Calculated properties

Compound	Space group	Theory	Mean interband ε2 from 800 to 2500 nm
WRhPt4	Pmmm	r2SCAN	65